DFT results

Ru$_2$Ge in Pnma
functional: DFT (r2SCAN)
σ$_{abs}$/V for a small spherical nanoparticle in water at λ = 400–700 nm: 11 μm²/μm³
σ$_{abs}$/V for a small spherical nanoparticle in water at λ = 700–1350 nm: 3.3 μm²/μm³

Mg8Pt4B in Fd-3m
functional: DFT (r2SCAN)
σ$_{abs}$/V for a small spherical nanoparticle in water at λ = 400–700 nm: 20 μm²/μm³
σ$_{abs}$/V for a small spherical nanoparticle in water at λ = 700–1350 nm: 4.1 μm²/μm³

Zn$_2$Au in Cmcm
functional: DFT (r2SCAN)
σ$_{abs}$/V for a small spherical nanoparticle in water at λ = 400–700 nm: 13 μm²/μm³
σ$_{abs}$/V for a small spherical nanoparticle in water at λ = 700–1350 nm: 2.8 μm²/μm³

C18H16BrS8 in P-1
functional: r2SCAN+rVV10
σ$_{abs}$/V for a small spherical nanoparticle in water at λ = 400–700 nm: 5.5 μm²/μm³
σ$_{abs}$/V for a small spherical nanoparticle in water at λ = 700–1350 nm: 0.20 μm²/μm³